Q: What does r2SCAN meta-GGA give for Hf$_5$Co$_4$ (C2/m)?
A: The plasma frequency is 3.09 eV, the root-mean-square Fermi velocity is 2.86 ×10⁵ m/s, the electrical resistivity times electron MFP is 15.7 ×10⁻¹⁶ Ω m², the ω$_p$,min is 2.57 eV, the Drude plasma energy (maximum over directions) is 3.70 eV and the resistivity scaling figure of merit ρλ for the best axis is 11.7 ×10⁻¹⁶ Ω m².

Task: estimate the r2SCAN meta-GGA result for Sc$_4$Ru$_2$PdSn (R$\bar{3}$m).
Answer: plasma frequency 3.86 eV, root-mean-square Fermi velocity 4.43 ×10⁵ m/s, electrical resistivity times electron MFP 16.0 ×10⁻¹⁶ Ω m², ω$_p$,min 3.72 eV, Drude plasma energy (maximum over directions) 3.93 eV and resistivity scaling figure of merit ρλ for the best axis 15.6 ×10⁻¹⁶ Ω m²

Task: estimate the r2SCAN+U+rVV10 result for Rb$_4$FeTeCl$_{12}$ (P4/mmm).
Answer: plasma frequency 0.52 eV, root-mean-square Fermi velocity 0.99 ×10⁵ m/s, electrical resistivity times electron MFP 197 ×10⁻¹⁶ Ω m², ω$_p$,min 0.19 eV, Drude plasma energy (maximum over directions) 0.62 eV and resistivity scaling figure of merit ρλ for the best axis 140 ×10⁻¹⁶ Ω m²

Q: What does r2SCAN+rVV10 give for Ni$_2$SbTe$_2$ (P6$_3$/mmc)?
A: The plasma frequency is 3.64 eV, the root-mean-square Fermi velocity is 4.96 ×10⁵ m/s, the electrical resistivity times electron MFP is 19.4 ×10⁻¹⁶ Ω m², the ω$_p$,min is 2.56 eV, the Drude plasma energy (maximum over directions) is 4.07 eV and the resistivity scaling figure of merit ρλ for the best axis is 15.6 ×10⁻¹⁶ Ω m².

Q: What does r2SCAN meta-GGA give for LaYRhGe (Amm2)?
A: The plasma frequency is 2.81 eV, the root-mean-square Fermi velocity is 3.39 ×10⁵ m/s, the electrical resistivity times electron MFP is 22.5 ×10⁻¹⁶ Ω m², the ω$_p$,min is 2.29 eV, the Drude plasma energy (maximum over directions) is 3.26 eV and the resistivity scaling figure of merit ρλ for the best axis is 17.2 ×10⁻¹⁶ Ω m².

Q: What does r2SCAN meta-GGA give for Ag$_6$GaSn (P4/mmm)?
A: The plasma frequency is 7.74 eV, the root-mean-square Fermi velocity is 11.4 ×10⁵ m/s, the electrical resistivity times electron MFP is 9.67 ×10⁻¹⁶ Ω m², the ω$_p$,min is 7.68 eV, the Drude plasma energy (maximum over directions) is 7.77 eV and the resistivity scaling figure of merit ρλ for the best axis is 9.60 ×10⁻¹⁶ Ω m².

Q: What does r2SCAN meta-GGA give for Fr$_4$Ag$_3$F$_{10}$ (I4/mmm)?
A: The plasma frequency is 2.07 eV, the root-mean-square Fermi velocity is 3.82 ×10⁵ m/s, the electrical resistivity times electron MFP is 46.0 ×10⁻¹⁶ Ω m², the ω$_p$,min is 0.15 eV, the Drude plasma energy (maximum over directions) is 2.54 eV and the resistivity scaling figure of merit ρλ for the best axis is 30.7 ×10⁻¹⁶ Ω m².

Task: estimate the r2SCAN meta-GGA result for Ni8Si2P (Immm).
Answer: plasma frequency 3.51 eV, root-mean-square Fermi velocity 3.29 ×10⁵ m/s, electrical resistivity times electron MFP 14.4 ×10⁻¹⁶ Ω m², ω$_p$,min 2.93 eV, Drude plasma energy (maximum over directions) 3.97 eV and resistivity scaling figure of merit ρλ for the best axis 10.5 ×10⁻¹⁶ Ω m²

Q: What does r2SCAN meta-GGA give for Sc2InO (Cmcm)?
A: The plasma frequency is 2.75 eV, the root-mean-square Fermi velocity is 3.48 ×10⁵ m/s, the electrical resistivity times electron MFP is 24.1 ×10⁻¹⁶ Ω m², the ω$_p$,min is 1.75 eV, the Drude plasma energy (maximum over directions) is 3.53 eV and the resistivity scaling figure of merit ρλ for the best axis is 14.7 ×10⁻¹⁶ Ω m².

Task: estimate the r2SCAN meta-GGA result for TiWTc (Cmcm).
Answer: plasma frequency 5.60 eV, root-mean-square Fermi velocity 6.59 ×10⁵ m/s, electrical resistivity times electron MFP 10.9 ×10⁻¹⁶ Ω m², ω$_p$,min 4.12 eV, Drude plasma energy (maximum over directions) 6.51 eV and resistivity scaling figure of merit ρλ for the best axis 8.06 ×10⁻¹⁶ Ω m²

Q: What does r2SCAN meta-GGA give for Cu3Ag (I4/mmm)?
A: The plasma frequency is 8.81 eV, the root-mean-square Fermi velocity is 11.7 ×10⁵ m/s, the electrical resistivity times electron MFP is 7.57 ×10⁻¹⁶ Ω m², the ω$_p$,min is 8.62 eV, the Drude plasma energy (maximum over directions) is 9.19 eV and the resistivity scaling figure of merit ρλ for the best axis is 7.01 ×10⁻¹⁶ Ω m².

Q: What does r2SCAN meta-GGA give for YScAl2 (P4/mmm)?
A: The plasma frequency is 3.67 eV, the root-mean-square Fermi velocity is 5.32 ×10⁵ m/s and the electrical resistivity times electron MFP is 20.5 ×10⁻¹⁶ Ω m².

Task: estimate the r2SCAN meta-GGA result for CaYRu$_2$Si$_4$ (Pm).
Answer: plasma frequency 3.34 eV, root-mean-square Fermi velocity 4.72 ×10⁵ m/s, electrical resistivity times electron MFP 24.0 ×10⁻¹⁶ Ω m², ω$_p$,min 1.99 eV, Drude plasma energy (maximum over directions) 4.04 eV and resistivity scaling figure of merit ρλ for the best axis 16.0 ×10⁻¹⁶ Ω m²

Task: estimate the r2SCAN meta-GGA result for YNi$_6$Pt$_6$ (Immm).
Answer: plasma frequency 3.74 eV, root-mean-square Fermi velocity 3.28 ×10⁵ m/s, electrical resistivity times electron MFP 14.8 ×10⁻¹⁶ Ω m², ω$_p$,min 3.08 eV, Drude plasma energy (maximum over directions) 4.26 eV and resistivity scaling figure of merit ρλ for the best axis 10.6 ×10⁻¹⁶ Ω m²

Q: What does r2SCAN+rVV10 give for Zr$_5$P$_2$Te$_4$ (R$\bar{3}$m)?
A: The plasma frequency is 2.05 eV, the root-mean-square Fermi velocity is 3.59 ×10⁵ m/s, the electrical resistivity times electron MFP is 50.2 ×10⁻¹⁶ Ω m², the ω$_p$,min is 1.00 eV, the Drude plasma energy (maximum over directions) is 2.40 eV and the resistivity scaling figure of merit ρλ for the best axis is 37.4 ×10⁻¹⁶ Ω m².

Q: What does r2SCAN meta-GGA give for LaNi$_4$Al (P$\bar{6}$m2)?
A: The plasma frequency is 3.52 eV, the root-mean-square Fermi velocity is 3.46 ×10⁵ m/s, the electrical resistivity times electron MFP is 14.8 ×10⁻¹⁶ Ω m², the ω$_p$,min is 2.83 eV, the Drude plasma energy (maximum over directions) is 4.59 eV and the resistivity scaling figure of merit ρλ for the best axis is 8.89 ×10⁻¹⁶ Ω m².

Q: What does r2SCAN meta-GGA give for Sr$_3$Ni$_7$B$_2$ (R$\bar{3}$m)?
A: The plasma frequency is 1.97 eV, the root-mean-square Fermi velocity is 3.16 ×10⁵ m/s, the electrical resistivity times electron MFP is 42.1 ×10⁻¹⁶ Ω m², the ω$_p$,min is 1.69 eV, the Drude plasma energy (maximum over directions) is 2.43 eV and the resistivity scaling figure of merit ρλ for the best axis is 29.4 ×10⁻¹⁶ Ω m².

Task: estimate the r2SCAN meta-GGA result for SrYNi$_2$As$_2$ (P$\bar{3}$m1).
Answer: plasma frequency 3.37 eV, root-mean-square Fermi velocity 5.65 ×10⁵ m/s, electrical resistivity times electron MFP 25.0 ×10⁻¹⁶ Ω m², ω$_p$,min 0.40 eV, Drude plasma energy (maximum over directions) 4.12 eV and resistivity scaling figure of merit ρλ for the best axis 16.8 ×10⁻¹⁶ Ω m²

Task: estimate the r2SCAN meta-GGA result for Ge$_{14}$Si$_{15}$P$_3$ (P1).
Answer: plasma frequency 1.59 eV, root-mean-square Fermi velocity 3.35 ×10⁵ m/s, electrical resistivity times electron MFP 69.2 ×10⁻¹⁶ Ω m², ω$_p$,min 1.20 eV, Drude plasma energy (maximum over directions) 1.89 eV and resistivity scaling figure of merit ρλ for the best axis 51.0 ×10⁻¹⁶ Ω m²

Task: estimate the r2SCAN meta-GGA result for Mg$_4$Pt$_3$Au (R$\bar{3}$m).
Answer: plasma frequency 7.51 eV, root-mean-square Fermi velocity 10.5 ×10⁵ m/s, electrical resistivity times electron MFP 9.42 ×10⁻¹⁶ Ω m², ω$_p$,min 7.50 eV, Drude plasma energy (maximum over directions) 7.53 eV and resistivity scaling figure of merit ρλ for the best axis 9.35 ×10⁻¹⁶ Ω m²

Task: estimate the r2SCAN meta-GGA result for Zr$_2$AgZn$_2$ (P4/mbm).
Answer: plasma frequency 2.77 eV, root-mean-square Fermi velocity 2.96 ×10⁵ m/s, electrical resistivity times electron MFP 20.0 ×10⁻¹⁶ Ω m², ω$_p$,min 2.23 eV, Drude plasma energy (maximum over directions) 3.63 eV and resistivity scaling figure of merit ρλ for the best axis 12.0 ×10⁻¹⁶ Ω m²

Q: What does r2SCAN meta-GGA give for HfNiPtGa (F$\bar{4}$3m)?
A: The plasma frequency is 4.81 eV, the root-mean-square Fermi velocity is 4.85 ×10⁵ m/s and the electrical resistivity times electron MFP is 10.6 ×10⁻¹⁶ Ω m².

Task: estimate the r2SCAN meta-GGA result for Ti$_2$CoCu (Fm$\bar{3}$m).
Answer: plasma frequency 3.89 eV, root-mean-square Fermi velocity 4.34 ×10⁵ m/s, electrical resistivity times electron MFP 15.0 ×10⁻¹⁶ Ω m² and current spin polarization 83 %

Q: What does r2SCAN meta-GGA give for Sc2Mg2Ag2AuTl (P-4m2)?
A: The plasma frequency is 4.52 eV, the root-mean-square Fermi velocity is 5.58 ×10⁵ m/s, the electrical resistivity times electron MFP is 14.6 ×10⁻¹⁶ Ω m², the ω$_p$,min is 4.15 eV, the Drude plasma energy (maximum over directions) is 4.69 eV and the resistivity scaling figure of merit ρλ for the best axis is 13.6 ×10⁻¹⁶ Ω m².